Calculated properties

r²SCAN+rVV10 run on Hg2SrBr6 [#12] finished: energy above hull (E_hull) = 62 meV atom⁻¹, crystal binding energy relative to isolated atoms = 2.48 eV/atom, density = 5.50 g cm⁻³, formation energy with SOC = -1.104 eV/atom
DFT-r2SCAN run on SrV2O6 [C2/m], +0.8% biaxial strain in the (010) plane finished: softest optical mode frequency at q = 0 (negative if unstable) = 82.18 1/cm, ε_∞ (isotropic average) = 4.459, direction-averaged n(0) = 2.112
RS-DDH run on Ga3PAs2 [#156], +1% [0001] uniaxial strain finished: calculated electronic band gap = 1.29 eV
r²SCAN+rVV10 run on NaBeB4 [Cmcm], (061) surface finished: specific surface energy = 1.28 J/m^2
r²SCAN+U run on La3VO5(OH)3 [P21/m] finished: mean combined spin moment of each V atom and the polarization it induces = 1 μ_B
DFT-r2SCAN run on Ga3Zn8Sr3 [#12] finished: DOS at E_F = 0.36 per eV per atom
r²SCAN+rVV10 run on GaY3S [#63] (remark: metallic, and in good metals electrons carry most of the heat) finished: ratio of bulk to shear moduli (K/G) = 1.89, P-wave velocity V_P = 5.02 km s⁻¹, S-wave velocity V_S = 2.79 km s⁻¹, Debye-averaged speed of sound = 3.11 km s⁻¹, Debye temp. = 317 K, lower limit of lattice thermal conductivity = 0.69 W/(m·K)
HSEsol run on FeIr4Al3 [P4/mmm] finished: average DOS within approximately ±0.4 eV of the Fermi level = 0.298 states/eV per atom, spin polarization around the Fermi energy = -17.25 %, largest local magnetic moment (spin contribution) = 3.716 μ_B
N12 run on ordered In0.5Ga0.5Sb [#6], V_{In}^{×} center (site 3 of 3), vs. pure elements, 24 atoms/cell (remark: doubtful) finished: ΔE_f = 1.82 eV
DFT-r2SCAN run on Pd3CuSe6 [#146] finished: copper electric field gradient (V_zz) = -0.53 ×10²¹ V/m², EFG asymmetry parameter η at the Cu site = 0.00, absolute value of the nuclear quadrupole coupling constant of copper = 2.80 MHz, frequency of the uppermost Cu NQR line = 1.40 MHz
DFT-r2SCAN run on Cu5Pt2Ni [#55] finished: E_form = -0.12 eV/atom
DFT-HSE06 run on C18H13N3O3 [#2] finished: calculated electronic band gap = 1.83 eV